{"compound": "Ni2Ta5Ge3", "space_group": "Cmc2_1", "method": "r2SCAN", "net moment [μB/formula unit]": 0.00}
{"compound": "LiCa2AsO", "space_group": "Ima2", "method": "r2SCAN", "magnetic moment [μB/formula unit]": 0.00}
{"compound": "Zn2CdMgSe4", "space_group": "I-42m", "method": "r2SCAN+rVV10", "magnetic moment per formula unit [μB]": 0.00}
{"compound": "VFeO3", "space_group": "R3c", "method": "AM05+U", "remark": "other calculations of this phase find no net moment", "net magnetic moment per f.u. [Bohr magnetons]": 3.0}
{"compound": "Ta7C3", "space_group": "P6_3", "method": "r2SCAN", "magnetic moment per formula unit [μB]": 0.00}
{"compound": "KGe3N3", "space_group": "P21/c", "method": "r2SCAN", "total magnetic moment [μB per formula unit]": 0.00}
{"compound": "Ni6FeW2", "space_group": "C2/m", "method": "r2SCAN", "total spin moment per formula unit [μB]": 0.00}
{"compound": "Zn2FeSc6", "space_group": "I4/mmm", "method": "PBEsol", "remark": "the magnetic order is undecided", "total magnetic moment per formula unit [μB]": 0.35}
{"compound": "Cu2TlCsO2", "space_group": "Pmn2_1", "method": "r2SCAN+U", "net magnetisation [μB per formula unit]": 0.00}
{"compound": "W3O5NH", "space_group": "P31m", "method": "r2SCAN+U", "total magnetic moment per formula unit [μB]": 0.00}
{"compound": "thallium oxychloride", "space_group": "Pmmn", "method": "vdW-DF3-opt2", "magnetic moment [μB/formula unit]": 0.00}
{"compound": "magnesium selenide", "space_group": "Pa-3", "method": "r2SCAN+rVV10", "total spin moment [μB/formula unit]": 0.00}
{"compound": "W3TiMgN6", "space_group": "P-31m", "method": "r2SCAN", "net moment per formula unit [μB]": 0.00}
{"compound": "YMg4Pd2", "space_group": "P42/mnm", "method": "r2SCAN", "magnetic moment [μB per formula unit]": 0.00}
{"compound": "Np2UTl3Te6", "space_group": "C2/m", "method": "r2SCAN+rVV10", "total magnetic moment per formula unit [μB]": 11.00}
{"compound": "La2MnGaO6", "space_group": "P21/c", "method": "r2SCAN+U", "magnetic moment [μB per formula unit]": 4.0}
{"compound": "AuBr", "space_group": "P42/ncm", "method": "vdW-DF-cx", "total magnetic moment [μB per formula unit]": 0.00}
{"compound": "Ag3Mg3Sc2", "space_group": "R3m", "method": "r2SCAN", "magnetic moment [μB/formula unit]": 0.00}
{"compound": "Ti3InN", "space_group": "Pm-3m", "method": "r2SCAN", "net magnetic moment [μB/formula unit]": 0.00}
{"compound": "Fe2Co2Pt", "space_group": "I4mm", "method": "rSCAN", "remark": "another spin order may be lower", "magnetic moment per formula unit [μB]": 9.65}
{"compound": "Sn2HgMgAs4", "space_group": "I-4", "method": "r2SCAN+rVV10", "total spin moment [μB/formula unit]": 0.00}
{"compound": "Rh5Gd3B2", "space_group": "P4/mbm", "method": "PBE+U", "remark": "another spin order may be lower", "total spin moment [μB/formula unit]": 21.3}
{"compound": "TaCaSrN3", "space_group": "Cc", "method": "r2SCANh", "total spin moment [μB/formula unit]": 0.00}
{"compound": "Ru3VGe2", "space_group": "P4/mmm", "method": "r2SCAN", "remark": "another spin order may be lower", "total spin moment per formula unit [μB]": 1.03}